At the SevenNet-0 (machine-learned potential) level, FeSbI [Pmn21, orthorhombic] (remark: doubtful: it relaxed to a cell whose proportions differ from the given one's by over 8%) shows a unit cell volume (6 atoms) of 135.3 Å³.